Task: estimate the r²SCAN result for TaRuRhAl (#99).
Answer: unit-cell edge length a 3.002 Å, lattice parameter c 6.449 Å, ρ_calc 11.77 g cm⁻³ and ⟨dNN⟩ 2.617 Å

Q: What does PBE give for Sr2RhO4 (I4/mmm)?
A: The unit-cell edge length a is 3.926 Å, the lattice parameter c is 12.75 Å, the ρ_calc is 5.781 g cm⁻³, the ⟨dNN⟩ is 2.132 Å, the minimum first-shell distance around Rh is 1.963 Å and the distance from rhodium to the furthest atom in its first coordination sphere is 2.068 Å.
Measurements on Sr2RhO4 (I4/mmm) find a = 3.85, c = 12.9 Å (K2NiF4 type, sample not phase-pure, X-ray diffraction).

Task: estimate the PBEsol result for O3-lithium cobalt dioxide ((10-10)-plane biaxial strain: -2%).
Answer: unit-cell edge length a 2.824 Å, lattice parameter c 13.54 Å, ρ_calc 5.298 g cm⁻³, ⟨dNN⟩ 1.930 Å, minimum first-shell distance around Co 1.895 Å and distance from cobalt to the furthest atom in its first coordination sphere 1.910 Å
When unstrained LiCoO2 (R-3m) is measured, a = 2.81, c = 14.072 Å (powder, annealed at 900 C with 0.3 wt% MgCO3, Mg near surface, XRD). When unstrained LiCoO2 (layered rhombohedral, R-3m) is measured, the density is 5.05 g/cm³.

Task: estimate the PBE result for an indium dopant on a silver site in KMo2AgC2 (#187) (substitution level 1/4).
Answer: unit-cell edge length a 3.161 Å, lattice parameter c 11.06 Å, mean distance between the dopant and its 12 nearest neighbours 3.098 Å and atomic volume change ΔΩ/Ω0 0.770 %

Task: estimate the PBEsol result for ordered In0.5Al0.5N (#160) ((0001)-plane biaxial strain: +0.8%).
Answer: unit-cell edge length a 3.327 Å, lattice parameter c 16.33 Å, ρ_calc 5.404 g cm⁻³, ⟨dNN⟩ 1.957 Å, minimum first-shell distance around N 1.863 Å and distance from nitrogen to the furthest atom in its first coordination sphere 2.177 Å

Q: What does LDA give for BeGeAs2 (#160)?
A: The unit-cell edge length a is 3.792 Å and the lattice parameter c is 18.48 Å.

Task: estimate the r²SCAN result for Ta2O5 (Cmmm) (+0.5% biaxial strain in the (100) plane).
Answer: unit-cell edge length a 3.831 Å, b 13.12 Å, lattice parameter c 3.884 Å, ρ_calc 7.515 g cm⁻³, ⟨dNN⟩ 1.940 Å and minimum first-shell distance around O 1.906 Å
Measurements on unstrained Ta2O5 (rhombic) find a density of 8.2 g/cm³.

Task: estimate the PBEsol result for Ti2CGe MAX phase (#194) (-0.75% uniaxial strain parallel to [0001]).
Answer: unit-cell edge length a 3.059 Å, lattice parameter c 12.79 Å, ρ_calc 5.779 g cm⁻³, ⟨dNN⟩ 2.255 Å, minimum first-shell distance around Ti 2.104 Å and distance from titanium to the furthest atom in its first coordination sphere 2.104 Å
Measurements on unstrained Ti2CGe (MAX phase, P63/mmc) find a = 3.07, c = 12.93 Å. Measurements on unstrained Ti2CGe (P63/mmc) find a density of 5.68 g/cm³ (theoretical density from lattice parameters).

Q: What does PBEsol give for YAlN2 (#156) ((0001)-plane biaxial strain: -3%)?
A: The unit-cell edge length a is 3.358 Å, the lattice parameter c is 5.598 Å, the ρ_calc is 4.371 g cm⁻³, the ⟨dNN⟩ is 1.967 Å, the minimum first-shell distance around Al is 1.864 Å and the distance from aluminum to the furthest atom in its first coordination sphere is 2.011 Å.

Q: What does PBE give for ordered TiGe0.25Si1.75 (#5)?
A: The unit-cell edge length a is 4.840 Å, the b is 8.299 Å, the lattice parameter c is 8.604 Å and the β angle of the conventional unit cell is 90.03 degrees.

Q: What does PBEsol give for ordered In0.5Al0.5Sb (#115) ((001)-plane biaxial strain: -0.75%)?
A: The unit-cell edge length a is 4.453 Å, the lattice parameter c is 6.374 Å, the ρ_calc is 5.062 g cm⁻³, the ⟨dNN⟩ is 2.710 Å, the minimum first-shell distance around In is 2.799 Å and the distance from indium to the furthest atom in its first coordination sphere is 2.799 Å.

Task: estimate the r²SCAN result for A15 trivanadium silicide (under an applied pressure of 9 GPa).
Answer: unit-cell edge length a 4.615 Å, ρ_calc 6.114 g cm⁻³, ⟨dNN⟩ 2.375 Å, minimum first-shell distance around V 2.307 Å, distance from vanadium to the furthest atom in its first coordination sphere 2.826 Å and relative change in volume ΔV/V0 -3.983 %
When V3Si (Pm-3n) at ambient pressure is measured, the density is 5.74 g/cm³ (specific gravity). When V3Si (cubic, Pm-3n) at ambient pressure is measured, a = 4.725 Å (single crystal, 293 K, plastically deformed under 10%, 24.9 at% Si, Kossel X-ray diffraction).